First-principles data

Y3ScS4 [Cmmm] | r2SCAN | plasma frequency ωp: 6.13 eV | RMS Fermi velocity: 7.82 ×10⁵ m/s | bulk resistivity × electron mean free path: 10.8 ×10⁻¹⁶ Ω m² | ħω_p,min: 6.11 eV | maximum plasma energy ħω_p: 6.16 eV | resistivity–mean free path product along the best axis: 10.7 ×10⁻¹⁶ Ω m²
MnCr2Ge [No. 225] | r2SCAN | formation energy from the elements: -0.06 eV/atom
Cd5S3Te2 [No. 119] | PBEsol | theoretical minimum direct band gap: 0.438 eV
RhNi6Ge [No. 12] | r2SCAN | atomic volume: 11.3 Å³ per atom
Nb3TiC3 [No. 160], (11-20) slab, slab thickness = 7.7 Å | PBEsol | work function Φ: 3.60 eV
Zn2Cd2CaSe5 [No. 160] | PET-OMAD-S (machine-learned potential) | atomic volume: 26.8 Å³ per atom
MnCd3S4 [No. 215] | HSE06 | formation energy from the elements: -0.88 eV/atom
glassy SiO2-Al2O3 (molar ratio 83:17) | r2SCAN with HSE06's shift (remark: a learned potential made the glass) | theoretical Tauc band gap: 6.756 eV | n(633 nm): 1.508
Mg2SeI2 [No. 166], atomically thin sheet, 3 monolayers | HSE06+D3 | cleaving energy: 0.16 J m-2
CuAu-ordered Ga2PAs [P-4m2], +1% biaxial strain in the (001) plane | LDA | atomic volume: 21.3 Å³ per atom
SrAgScTe3 [P21/m] | r2SCAN+SOC (remark: The undoped crystal's own electrons and holes change the coefficient by 10 μV/K or more up to 10¹⁸ per cm³ at 600 K and up to 10¹⁹ at 900 K, and the second set's often at heavier doping and lower temperature too. Those values hang on the gap, and on giving electrons and holes the same relaxation time. r2SCAN usually makes a gap too narrow. HSE06 gives these bands a gap of 0.81 eV) | intrinsic σ/τ at 300 K: 0.00024 ×10¹⁸ per Ω m s | intrinsic σ/τ at 600 K: 0.049 ×10¹⁸ per Ω m s | intrinsic σ/τ at 900 K: 0.37 ×10¹⁸ per Ω m s
Ge2Sb4SeTe7 [No. 6], applied [010]–[001] shear of +1.12% | B3LYP (remark: doubtful) | theoretical bandgap energy: 0.82 eV
Ba4SbOTe [No. 63] | HSE06 | theoretical bandgap energy: 0.00 eV
Li4AgAuSb2 [P-4m2] | r2SCAN | atomic volume: 17.9 Å³ per atom
Bi2Si3O9 [No. 176], uniaxially strained by -2.4% along [1-100] | r2SCAN | conduction-band effective mass: 0.82 m0
LiNbO3-type TiNiO3 | r2SCAN+U and HSE06 | electronic contribution to the dielectric constant: 5.19 | ε_ionic: 16.4 | refractive index: 2.28 | optical birefringence: 0.136 | sub-bandgap reflectance: 0.152 | electronic polarizability: 7.03 Å³ per formula unit
V3Si2 [No. 127] | r2SCAN | ε″ (interband, 3 eV): 14 | ε″ (interband, 5 eV): 9.2
W(110) [Im-3m] on top of hexagonal MoP(10-11), lattice match 4 | r2SCAN+rVV10 | separation work: 4.92 J m-2 | shortest film–substrate distance: 2.46 Å | Φ(W) − Φ(MoP): 0.606 eV
AlZnSbTe [No. 31] | r2SCAN | magnetic moment: 0.00 Bohr magnetons per atom
Ag2SbAlTe4 [No. 82] | LDA | formation energy from the elements: -0.06 eV/atom
Rh2NbW3 [No. 42] | r2SCAN | atomic volume: 16.0 Å³ per atom
Sn2ZnNi4Y [No. 166] | r2SCAN | volume-specific absorption cross-section σ_abs/V of a small sphere in H₂O (400–700 nm): 26 μm²/μm³ | volume-specific absorption cross-section σ_abs/V of a small sphere in H₂O (700–1350 nm): 6.0 μm²/μm³
Ca2Hg3Cu2 [C2/m] | PBEsol | formation energy from the elements: -0.32 eV/atom
Ti2VMo2 [R-3m], (01-15) surface | PBEsol | surface energy: 2.47 J m-2